Computed values

When a (130) slab of Zr$_{21}$S$_{8}$ (No. 87) is calculated with DFT (r2SCAN), the surface energy per unit area is 1.6 J/m².
We ran DFT (r2SCAN) on a (10$\bar{1}$1) slab of Sc$_{3}$Fe$_{7}$B$_{2}$ (No. 166) and found that its surface energy per unit area is 2.3 J/m².